Calculations on Na2Ba3Pd in Cmmm, #65 with r2SCAN yield a R at λ = 450 nm of 39 %, a R at λ = 550 nm of 62 %, a R at λ = 633 nm of 65 % and a R at λ = 650 nm of 66 %.